compound & symmetry & functional & result \\
\hline
Mg2Al3CrS8 & R-3m & Boltzmann equation in the hybrid HSE06 & share of the lattice thermal conductivity that is tunnelling between modes at 300 K by the Boltzmann equation in HSE06 3.43 %; mean width of the phonons, as a share of their frequency, in HSE06 at 300 K 1.0 % \\
Mn5O8 & C2/m & Boltzmann equation in the hybrid HSE06 & share of the lattice thermal conductivity that is tunnelling between modes at 300 K by the Boltzmann equation in HSE06 2.53 %; mean width of the phonons, as a share of their frequency, at 300 K by the Boltzmann equation in HSE06 1.10 % \\
Sc$_{4}$GeTe$_{4}$ & C2/m, monoclinic & Boltzmann equation in the hybrid HSE06 & share of the lattice thermal conductivity that is tunnelling between modes at 300 K by the Boltzmann equation in HSE06 3.04 %; mean width of the phonons, as a share of their frequency, at 300 K by the Boltzmann equation in HSE06 1.34 % \\
AgAlO$_{2}$ & Pna2$_{1}$, orthorhombic & Boltzmann equation in the hybrid HSE06 & share of the lattice thermal conductivity that is tunnelling between modes at 300 K by the Boltzmann equation in HSE06 23.71 %; ratio of the lattice thermal conductivity in HSE06 at 300 K in the best direction to that in the worst 1.17; lattice thermal conductivity in HSE06 at 300 K in the worst direction 1.88 W/(m K); mean width of the phonons, as a share of their frequency, in HSE06 at 300 K 4.8 %; mean lattice thermal conductivity at 300 K by the Boltzmann equation in HSE06 2.08 W/(m K) \\
zinc-blende GeSi & F-43m & Boltzmann equation in the hybrid HSE06 & share of the lattice thermal conductivity that is tunnelling between modes at 300 K by the Boltzmann equation in HSE06 0.23 %; ratio of the best direction's lattice thermal conductivity to the worst's at 300 K by the Boltzmann equation in HSE06 1.00; lattice thermal conductivity in its worst direction at 300 K by the Boltzmann equation in HSE06 136.17 W/(m K); mean width of the phonons, as a share of their frequency, in HSE06 at 300 K 0.1 %; mean lattice thermal conductivity at 300 K by the Boltzmann equation in HSE06 136.17 W/(m K) \\
ZrSi2O6 & C2/c & Boltzmann equation in the hybrid HSE06 & share of the lattice thermal conductivity that is tunnelling between modes at 300 K by the Boltzmann equation in HSE06 3.36 %; ratio of the best direction's lattice thermal conductivity to the worst's at 300 K by the Boltzmann equation in HSE06 1.59; lattice thermal conductivity in its worst direction at 300 K by the Boltzmann equation in HSE06 8.15 W/(m K); mean width of the phonons, as a share of their frequency, in HSE06 at 300 K 1.2 %; mean lattice thermal conductivity in HSE06 at 300 K 10.01 W/(m K) \\